Lu5SbBi4 (space group I4/m) by MACE-MPA-0 (machine-learned potential) → c44 20.10 GPa, Poisson's ratio (Voigt–Reuss–Hill average) 0.272, polycrystalline longitudinal sound velocity 3.067 km s⁻¹, S-wave velocity of the polycrystalline material 1.717 km s⁻¹, Debye temperature ΘD from the average sound velocity 184.1 K
AuMgAs (space group P6_3mc, #186) by PET-MAD-S 1.6 (machine-learned potential) → c44 26.99 GPa, Poisson's ratio (Voigt–Reuss–Hill average) 0.408
YAgF4 (space group P4/mmm, #123) by PET-MAD-S 1.6+D3(BJ) (machine-learned potential) → c44 27.60 GPa, Poisson's ratio (Voigt–Reuss–Hill average) 0.312, polycrystalline longitudinal sound velocity 5.112 km s⁻¹, S-wave velocity of the polycrystalline material 2.671 km s⁻¹, Debye temperature ΘD from the average sound velocity 369.3 K
AlCu4Co2 (space group R3m, #160) by PET-OMat-S (machine-learned potential) → c44 51.50 GPa, Poisson's ratio (Voigt–Reuss–Hill average) 0.323, polycrystalline longitudinal sound velocity 5.237 km s⁻¹, S-wave velocity of the polycrystalline material 2.676 km s⁻¹, Debye temperature ΘD from the average sound velocity 390.7 K
BiNaKFr (space group P-3m1, #164) by PET-MAD-S 1.6 (machine-learned potential) → c44 6.66 GPa, Poisson's ratio (Voigt–Reuss–Hill average) 0.179, polycrystalline longitudinal sound velocity 2.219 km s⁻¹, S-wave velocity of the polycrystalline material 1.388 km s⁻¹, Debye temperature ΘD from the average sound velocity 127.2 K
CdHg3Te4 (space group R3m) by Stillinger-Weber (force field) → c44 14.12 GPa, Poisson's ratio (Voigt–Reuss–Hill average) 0.335, polycrystalline longitudinal sound velocity 2.900 km s⁻¹, S-wave velocity of the polycrystalline material 1.444 km s⁻¹, Debye temperature ΘD from the average sound velocity 149.3 K
SnRh2Y (space group I4/mmm, #139) by PET-MAD-S 1.6 (machine-learned potential) (remark: doubtful: it relaxed to a cell whose proportions differ from the given one's by over 8%) → c44 57.80 GPa, Poisson's ratio (Voigt–Reuss–Hill average) 0.412, polycrystalline longitudinal sound velocity 4.340 km s⁻¹, S-wave velocity of the polycrystalline material 1.681 km s⁻¹, Debye temperature ΘD from the average sound velocity 216.2 K
TaPd2Cu (space group I4/mmm) by PET-OMat-S (machine-learned potential) → c44 104.4 GPa, Poisson's ratio (Voigt–Reuss–Hill average) 0.341
Sn6Cu5Au (space group P-31m, #162) by PET-OMat-S (machine-learned potential) → c44 33.51 GPa, Poisson's ratio (Voigt–Reuss–Hill average) 0.313, polycrystalline longitudinal sound velocity 3.609 km s⁻¹, S-wave velocity of the polycrystalline material 1.882 km s⁻¹, Debye temperature ΘD from the average sound velocity 230.0 K
CoLaH6 (space group R-3m, #166) by PET-OMat-S (machine-learned potential) → c44 35.81 GPa, Poisson's ratio (Voigt–Reuss–Hill average) 0.234, polycrystalline longitudinal sound velocity 5.019 km s⁻¹, S-wave velocity of the polycrystalline material 2.957 km s⁻¹, Debye temperature ΘD from the average sound velocity 479.5 K
PbPd6Sb (space group P4/mmm, #123) by PET-OMAD-S (machine-learned potential) → c44 57.42 GPa, Poisson's ratio (Voigt–Reuss–Hill average) 0.342, polycrystalline longitudinal sound velocity 4.192 km s⁻¹, S-wave velocity of the polycrystalline material 2.053 km s⁻¹, Debye temperature ΘD from the average sound velocity 271.6 K
WLiNa2O3H3 (space group R3, #146) by PET-OMAD-S (machine-learned potential) → c44 16.61 GPa, Poisson's ratio (Voigt–Reuss–Hill average) 0.270, polycrystalline longitudinal sound velocity 3.995 km s⁻¹, S-wave velocity of the polycrystalline material 2.244 km s⁻¹, Debye temperature ΘD from the average sound velocity 321.6 K
Lu2C (space group P-3m1, #164), constrained to the Sc2C lattice by DFT-PBEsol → c44 -3.74 GPa
MgMnPd6 (space group I4mm) by PET-OMat-S (machine-learned potential) → c44 72.97 GPa, Poisson's ratio (Voigt–Reuss–Hill average) 0.350, polycrystalline longitudinal sound velocity 4.410 km s⁻¹, S-wave velocity of the polycrystalline material 2.117 km s⁻¹, Debye temperature ΘD from the average sound velocity 285.0 K
Zn4BeMgSe6 (space group P3m1, #156) by SevenNet-0 (machine-learned potential) → c44 20.21 GPa, Poisson's ratio (Voigt–Reuss–Hill average) 0.328, polycrystalline longitudinal sound velocity 4.406 km s⁻¹, S-wave velocity of the polycrystalline material 2.230 km s⁻¹, Debye temperature ΘD from the average sound velocity 261.2 K
Bi2GaZr3Hf3 (space group P-62m, #189) by MACE-MPA-0 (machine-learned potential) → c44 73.32 GPa, Poisson's ratio (Voigt–Reuss–Hill average) 0.281, polycrystalline longitudinal sound velocity 4.043 km s⁻¹, S-wave velocity of the polycrystalline material 2.233 km s⁻¹, Debye temperature ΘD from the average sound velocity 263.1 K
TaRuAu (space group I4mm) by DFT-PBEsol → c44 106.1 GPa, Poisson's ratio (Voigt–Reuss–Hill average) 0.380
AlZn2Rh4Ti (space group P4/mmm, #123) by PET-MAD-S 1.6 (machine-learned potential) → c44 102.6 GPa, Poisson's ratio (Voigt–Reuss–Hill average) 0.279, polycrystalline longitudinal sound velocity 5.640 km s⁻¹, S-wave velocity of the polycrystalline material 3.124 km s⁻¹, Debye temperature ΘD from the average sound velocity 433.9 K